First-principles data

Ag5In4Sr2 (Fmmm, No. 69) by r2SCAN → energy above hull (E_hull) 71 meV/atom, energy of cohesion 2.77 eV/atom, DOS at E_F 0.38 per eV per atom, Sommerfeld constant without mass enhancement 9.8 mJ/(mol K²), ρ 7.08 g cm⁻³
HfTe6Tl2U2 (C2/m, No. 12) by r²SCAN+rVV10 → energy above hull (E_hull) 38 meV/atom, energy of cohesion 4.33 eV/atom, DOS at E_F 0.04 per eV per atom, Sommerfeld constant without mass enhancement 1.2 mJ/(mol K²), ρ 7.66 g cm⁻³, formation enthalpy with spin-orbit coupling -0.796 eV/atom
Cu8LaSc3 (P3m1, No. 156) by r2SCAN → energy above hull (E_hull) 54 meV/atom, energy of cohesion 4.11 eV/atom, DOS at E_F 0.66 per eV per atom, Sommerfeld constant without mass enhancement 18.6 mJ/(mol K²), ρ 6.92 g cm⁻³
Ga5Zn2 (R-3m, No. 166) by r2SCAN → energy above hull (E_hull) 105 meV/atom, energy of cohesion 2.34 eV/atom, DOS at E_F 0.34 per eV per atom, Sommerfeld constant without mass enhancement 5.60 mJ/(mol K²), ρ 6.32 g cm⁻³
Mg2ZrPt9 (P4/mmm) by r2SCAN → energy above hull (E_hull) 7 meV/atom, energy of cohesion 5.82 eV/atom, DOS at E_F 0.73 per eV per atom, Sommerfeld constant without mass enhancement 20.6 mJ/(mol K²), ρ 16.9 g cm⁻³, formation enthalpy with spin-orbit coupling -0.775 eV/atom
Ag3Sn (I4/mmm) by r2SCAN → energy above hull (E_hull) 42 meV/atom, energy of cohesion 2.93 eV/atom, DOS at E_F 0.30 per eV per atom, Sommerfeld constant without mass enhancement 2.84 mJ/(mol K²), ρ 9.73 g cm⁻³, formation enthalpy with spin-orbit coupling 0.044 eV/atom [experiment: Ag3Sn (Cu3Ti type (oP8), Pmmn): density = 9.93 g/cm³; Ag3Sn (ε, Pmmn): formation enthalpy = -16.7 kJ/mol (298 K, nominal composition Ag0.744Sn0.256, tin solution calorimetry)]
ScZn2 (P-62m, No. 189) by r2SCAN → energy above hull (E_hull) 19 meV/atom, energy of cohesion 2.71 eV/atom, DOS at E_F 0.40 per eV per atom, Sommerfeld constant without mass enhancement 2.85 mJ/(mol K²), ρ 5.73 g cm⁻³
AgIn (C2/m, No. 12) by r2SCAN → energy above hull (E_hull) 51 meV/atom, energy of cohesion 2.64 eV/atom, DOS at E_F 0.29 per eV per atom, Sommerfeld constant without mass enhancement 1.36 mJ/(mol K²), ρ 8.86 g cm⁻³
Pd2SnY2 (Cmmm, No. 65) by r2SCAN → energy above hull (E_hull) 17 meV/atom, energy of cohesion 4.89 eV/atom, DOS at E_F 0.44 per eV per atom, Sommerfeld constant without mass enhancement 5.20 mJ/(mol K²), ρ 7.59 g cm⁻³, formation enthalpy with spin-orbit coupling -0.943 eV/atom
HfNbTa (I4mm, No. 107) by r2SCAN → energy above hull (E_hull) 74 meV/atom, energy of cohesion 6.85 eV/atom, DOS at E_F 1.29 per eV per atom, Sommerfeld constant without mass enhancement 9.12 mJ/(mol K²), ρ 12.88 g cm⁻³, formation enthalpy with spin-orbit coupling 0.067 eV/atom
Mn23B3C3 (R3m) by r2SCAN → energy above hull (E_hull) 66 meV/atom, energy of cohesion 4.06 eV/atom, DOS at E_F 0.59 per eV per atom, Sommerfeld constant without mass enhancement 40.6 mJ/(mol K²), ρ 7.04 g cm⁻³
BaAl2Sb2 (R-3m) by r²SCAN+rVV10 → energy above hull (E_hull) 52 meV/atom, energy of cohesion 3.64 eV/atom, DOS at E_F 0.03 per eV per atom, Sommerfeld constant without mass enhancement 0.35 mJ/(mol K²), ρ 4.59 g cm⁻³, formation enthalpy with spin-orbit coupling -0.581 eV/atom